We ran r²SCAN+rVV10 on Sr2LaAgTe4 in P2/m and found that its conduction-band effective mass is 0.45 mₑ.
When C22H32Te4 in P-1 is calculated with HSE06+D3(BJ), the conduction-band effective mass is 2.11 mₑ.
We ran r2SCAN meta-GGA on SrRuO4 in I4_1/amd and found that its conduction-band effective mass is 9.00 mₑ.
We ran r2SCAN meta-GGA on Y4AlSbS9 in Aea2 and found that its conduction-band effective mass is 2.60 mₑ.
We ran PBEsol+U+D4 on BaMgOS in P63mc and found that its conduction-band effective mass is 0.30 mₑ.
When silicon(IV) bromide in C2/c (P = 8 GPa) is calculated with DFT-LDA, the conduction-band effective mass is 1.13 mₑ.
We ran DFT (PBEsol) on In5P4As in I-4m2 and found that its conduction-band effective mass is 0.03 mₑ.
When KBaSb in F-43m is calculated with MGGAC, the conduction-band effective mass is 1.13 mₑ.
We ran r²SCAN+rVV10 on C7H2NBr2Cl in P2_1/m and found that its conduction-band effective mass is 3.60 mₑ.
When C9H16O5S in P2_1 is calculated with r²SCAN+rVV10, the conduction-band effective mass is 2.00 mₑ.
When CsPb(CO3)F in P-6m2 is calculated with r2SCAN meta-GGA, the conduction-band effective mass is 0.65 mₑ.
When CuSbF5 in C2/c is calculated with r²SCAN+rVV10, the conduction-band effective mass is 16.00 mₑ.
When Ca2MgBr6 in C2/m is calculated with r²SCAN+rVV10, the conduction-band effective mass is 0.42 mₑ.
When As2SSe2 in R-3m (+2.4% uniaxial deformation along [11-20]) is calculated with vdW-DF-C09, the conduction-band effective mass is 0.13 mₑ.
We ran r2SCAN meta-GGA on K2ScF5 in C2/m and found that its conduction-band effective mass is 5.70 mₑ.
We ran HSE06 with spin-orbit coupling where it matters, over all directions on SrCa2Co3N3 in Cmmm (carriers: electrons) (remark: without spin-orbit coupling) and found that its conduction-band effective mass is 0.48 mₑ.